{"compound": "tetragonal CaGaPt₂Zn", "space_group": "I4̄m2, tetragonal", "method": "r²SCAN", "electron occupation of the 4p subshell per gallium atom": 2.5, "gallium 4p band centre (filled states only, Fermi level at zero) [eV]": -3.83}
{"compound": "orthorhombic BiHf₅", "space_group": "Cmmm, orthorhombic", "method": "r²SCAN", "electron occupation of the 5d subshell per hafnium atom": 3.1, "hafnium 5d band centre (filled states only, Fermi level at zero) [eV]": -1.72, "electron occupation of the 6s subshell per bismuth atom": 1.5, "bismuth 6s band centre (filled states only, Fermi level at zero) [eV]": -12.15, "electron occupation of the 6p subshell per bismuth atom": 3.6, "bismuth 6p band centre (filled states only, Fermi level at zero) [eV]": -4.02}
{"compound": "Y2MnCrO6", "space_group": "P21/c", "method": "r2SCAN+U", "electron occupation of the 2p subshell per oxygen atom": 5.0, "VBM-referenced center of mass of the occupied O 2p partial DOS [eV]": -3.78}
{"compound": "hexagonal Al₂Au₃Zr", "space_group": "P6₃/mmc, hexagonal", "method": "r²SCAN", "electron occupation of the 4d subshell per zirconium atom": 3.2, "zirconium 4d band centre (filled states only, Fermi level at zero) [eV]": -2.53, "electron occupation of the 5d subshell per gold atom": 9.6, "gold 5d band centre (filled states only, Fermi level at zero) [eV]": -5.77, "electron occupation of the 3p subshell per aluminum atom": 2.5, "aluminum 3p band centre (filled states only, Fermi level at zero) [eV]": -4.16}
{"compound": "orthorhombic Cl₅Cs₂HgK", "space_group": "Cmc2₁, orthorhombic", "method": "r2SCAN+rVV10", "electron occupation of the 5p subshell per cesium atom": 6.0, "VBM-referenced center of mass of the occupied Cs 5p partial DOS [eV]": -5.98, "electron occupation of the 3p subshell per potassium atom": 6.0, "VBM-referenced center of mass of the occupied K 3p partial DOS [eV]": -11.24, "electron occupation of the 5d subshell per mercury atom": 10, "VBM-referenced center of mass of the occupied Hg 5d partial DOS [eV]": -5.12}
{"compound": "monoclinic Cs₄Sn₂Te₇", "space_group": "C2/c, monoclinic", "method": "r2SCAN+rVV10", "electron occupation of the 5p subshell per cesium atom": 6.0, "VBM-referenced center of mass of the occupied Cs 5p partial DOS [eV]": -8.06, "electron occupation of the 5s subshell per tin atom": 1.4, "VBM-referenced center of mass of the occupied Sn 5s partial DOS [eV]": -7.47, "electron occupation of the 5p subshell per tin atom": 2.3, "electron occupation of the 5s subshell per tellurium atom": 1.8}
{"compound": "triclinic C₃₂H₃₄N₄O₆", "space_group": "P1̄, triclinic", "method": "r2SCAN+rVV10", "electron occupation of the 2p subshell per carbon atom": 2.8, "VBM-referenced center of mass of the occupied C 2p partial DOS [eV]": -4.90, "electron occupation of the 1s subshell per hydrogen atom": 0.7, "VBM-referenced center of mass of the occupied H 1s partial DOS [eV]": -5.46, "electron occupation of the 2p subshell per oxygen atom": 4.5, "VBM-referenced center of mass of the occupied O 2p partial DOS [eV]": -3.85}
{"compound": "monoclinic Fe₂In₅Sc₄", "space_group": "P2/m, monoclinic", "method": "r²SCAN", "electron occupation of the 5p subshell per indium atom": 2.3, "indium 5p band centre (filled states only, Fermi level at zero) [eV]": -2.62}
{"compound": "orthorhombic O₂₀Sn₇Ti₃", "space_group": "Cmmm, orthorhombic", "method": "r²SCAN", "electron occupation of the 3d subshell per titanium atom": 1.9, "VBM-referenced center of mass of the occupied Ti 3d partial DOS [eV]": -3.39, "electron occupation of the 5s subshell per tin atom": 0.6, "VBM-referenced center of mass of the occupied Sn 5s partial DOS [eV]": -6.72, "electron occupation of the 5p subshell per tin atom": 0.8, "VBM-referenced center of mass of the occupied Sn 5p partial DOS [eV]": -4.14}
{"compound": "triclinic C₁₃H₁₀Cl₂O₃", "space_group": "P1̄, triclinic", "method": "r2SCAN+rVV10", "electron occupation of the 3p subshell per chlorine atom": 5.1, "VBM-referenced center of mass of the occupied Cl 3p partial DOS [eV]": -3.07}
{"compound": "C5H9LuN2O8", "space_group": "C2221", "method": "r2SCAN+rVV10", "electron occupation of the 2p subshell per nitrogen atom": 4.1, "VBM-referenced center of mass of the occupied N 2p partial DOS [eV]": -5.22, "electron occupation of the 1s subshell per hydrogen atom": 0.7, "VBM-referenced center of mass of the occupied H 1s partial DOS [eV]": -5.97, "electron occupation of the 5d subshell per lutetium atom": 1.2, "VBM-referenced center of mass of the occupied Lu 5d partial DOS [eV]": -4.08}
{"compound": "orthorhombic Al₄NiZr", "space_group": "Cmcm, orthorhombic", "method": "r²SCAN", "electron occupation of the 4d subshell per zirconium atom": 3.2, "zirconium 4d band centre (filled states only, Fermi level at zero) [eV]": -2.50, "electron occupation of the 3d subshell per nickel atom": 8.9, "nickel 3d band centre (filled states only, Fermi level at zero) [eV]": -2.95, "electron occupation of the 3p subshell per aluminum atom": 2.2, "aluminum 3p band centre (filled states only, Fermi level at zero) [eV]": -4.09}
{"compound": "orthorhombic NiPb₂S₅U", "space_group": "Cmc2₁, orthorhombic", "method": "r²SCAN", "electron occupation of the 5f subshell per uranium atom": 2.9, "uranium 5f band centre (filled states only, Fermi level at zero) [eV]": -1.25, "electron occupation of the 3p subshell per sulfur atom": 4.6, "sulfur 3p band centre (filled states only, Fermi level at zero) [eV]": -3.15}
{"compound": "rhombohedral Cr₃Na₄O₈Zn", "space_group": "R3̄m, rhombohedral", "method": "r2SCAN+U", "electron occupation of the 3d subshell per zinc atom": 9.9, "zinc 3d band centre (filled states only, Fermi level at zero) [eV]": -5.14, "electron occupation of the 3d subshell per chromium atom": 4.1, "chromium 3d band centre (filled states only, Fermi level at zero) [eV]": -2.60, "electron occupation of the 2p subshell per oxygen atom": 5.1, "oxygen 2p band centre (filled states only, Fermi level at zero) [eV]": -3.34}
{"compound": "tetragonal Ba₂In₃Mg₄Zn", "space_group": "P4̄m2, tetragonal", "method": "r²SCAN", "electron occupation of the 5p subshell per barium atom": 6.0, "barium 5p band centre (filled states only, Fermi level at zero) [eV]": -13.78, "electron occupation of the 3d subshell per zinc atom": 10, "zinc 3d band centre (filled states only, Fermi level at zero) [eV]": -7.21, "electron occupation of the 5s subshell per indium atom": 1.7, "indium 5s band centre (filled states only, Fermi level at zero) [eV]": -5.36}
{"compound": "tetragonal AlFe₂Ni₅", "space_group": "I4/mmm, tetragonal", "method": "r²SCAN", "electron occupation of the 3d subshell per iron atom": 6.7, "iron 3d band centre (filled states only, Fermi level at zero) [eV]": -3.09, "electron occupation of the 3d subshell per nickel atom": 8.9, "nickel 3d band centre (filled states only, Fermi level at zero) [eV]": -2.19, "electron occupation of the 3p subshell per aluminum atom": 2.6, "aluminum 3p band centre (filled states only, Fermi level at zero) [eV]": -4.31}